Calculated properties

According to PET-OMat-S (machine-learned potential), the magnesium zinc oxide Mg2Zn5O7 (space group Imm2) has a volume of the unit cell of 345.6 Å³, a number of atoms in the cell of 28 and a volume per atom of 12.34 Å³.
At the r²SCAN level, CaZn2 (space group P6/mmm) shows a volume of the unit cell of 64.50 Å³ and a number of atoms in the cell of 3.
According to r2SCAN+rVV10, the lanthanum gold sulfide La6AuS5 (space group C2/m) has a volume of the unit cell (Z = 2) of 624.2 Å³.
At the MACE-MPA-0 (machine-learned potential) level, the cadmium zinc sulfide CdZn4S5 (space group R3m) shows a volume of the unit cell (hexagonal axes) of 640.0 Å³ and a number of formula units Z of 3.
At the r²SCAN level, intermetallic Li2CuBi (space group F-43m) shows a volume of the unit cell of 272.2 Å³, a number of formula units Z of 4 and a volume per atom of 17.01 Å³.
At the r²SCAN level, CaAu2Be2 (space group I4/mmm) shows a volume of the unit cell of 169.2 Å³ and a number of formula units Z of 2.
According to GGA-PBEsol, Ca6Sc2Cu3Au5 (space group I4mm) has a volume of the unit cell (Z = 2) of 677.4 Å³.
At the MACE-MPA-0 (machine-learned potential) level, PbSiGe2 (space group P3m1) shows a volume of the unit cell (Z = 1) of 107.6 Å³.
According to HSE06, the cobalt gold oxide Co3AuO6 (space group C2/m) has a volume of the unit cell of 210.8 Å³ and a number of formula units Z of 2.
According to GGA-PBEsol, AgHgSbS3 (space group Cc) has a volume of the unit cell (24 atoms) of 534.5 Å³ and a volume per atom of 22.27 Å³.
According to r²SCAN, Sr4Pt3Si5 (space group P-6m2) has a volume of the unit cell of 278.0 Å³ and a number of formula units Z of 1.
At the MACE-MPA-0 (machine-learned potential) level, Ta2V (space group Fmmm) shows a volume of the unit cell of 201.0 Å³, a number of formula units Z of 4 and a volume per atom of 16.75 Å³.
At the r2SCAN+D4 level, ordered MgS0.6Se0.4 (space group Cm) shows a volume of the unit cell (20 atoms) of 476.4 Å³.
At the PET-OMAD-S (machine-learned potential) level, Ga2TeS (space group P4/mmm) shows a volume of the unit cell (4 atoms) of 85.04 Å³.
According to rev-vdW-DF2, the cesium oxide CsO (space group P63/mmc) has a volume of the unit cell (8 atoms) of 204.0 Å³.
According to PET-OMat-S (machine-learned potential), intermetallic ZrAuCu4 (space group F-43m) has a volume of the unit cell of 337.7 Å³ and a number of atoms in the cell of 24.
At the LDA level, intermetallic Ni2CuAl (space group I4/mmm) shows a volume of the unit cell of 86.48 Å³ and a number of formula units Z of 2.
At the EAM (force field) level, PtCo3 (space group Cmmm) shows a volume of the unit cell of 95.06 Å³ and a number of atoms in the cell of 8.
At the GGA-PBE level, cubic ScN shows a volume of the unit cell (8 atoms) of 92.23 Å³.
According to MS-PBEl, intermetallic YZr2Cu (space group P4mm) has a volume of the unit cell (Z = 1) of 89.35 Å³.
According to r2SCAN+U+rVV10, LiV3OF11 (space group P21) has a volume of the unit cell (32 atoms) of 377.0 Å³.
At the r2SCAN+rVV10 level, the calcium cadmium bromide CaCd2Br6 (space group C2/m) shows a volume of the unit cell (Z = 2) of 538.2 Å³.
At the r2SCAN+D3(BJ) level, BaPtSeO6 (space group P312) shows a volume of the unit cell of 128.9 Å³ and a number of atoms in the cell of 9.
According to GGA-PBE, LiMgPtP (space group P63mc) has a volume of the unit cell of 124.6 Å³ and a number of formula units Z of 2.
At the r²SCAN level, the barium aluminum copper arsenide BaAlCuAs2 (space group I-4m2) shows a volume of the unit cell (Z = 2) of 221.1 Å³.
At the PBE+D3(BJ) level, BiSbSeTe2 (space group R3m) shows a volume of the unit cell (hexagonal axes, 15 atoms) of 460.6 Å³.
According to PET-MAD-S 1.6+D3(BJ) (machine-learned potential), Ge3Si3N8 (space group P-6) has a volume of the unit cell (14 atoms) of 156.9 Å³.
At the revPBE level, Zr3Cu (space group Pm-3m) shows a volume of the unit cell (4 atoms) of 81.86 Å³ and a volume per atom of 20.47 Å³.
According to HISS, Ti4AuZnC2 (space group P-6m2) has a volume of the unit cell of 108.4 Å³ and a number of atoms in the cell of 8.
According to r2SCAN+rVV10, AgNpCl6 (space group R-3) has a volume of the unit cell (hexagonal axes) of 630.0 Å³ and a number of atoms in the cell of 24.
At the GFN1-xTB (tight binding) level, ordered Ge0.375Si0.625 (space group R3m) shows a volume of the unit cell (hexagonal axes, 24 atoms) of 547.5 Å³.
At the r2SCANh level, Rb3V5O14 (space group P31m) shows a volume of the unit cell of 346.5 Å³ and a number of formula units Z of 1.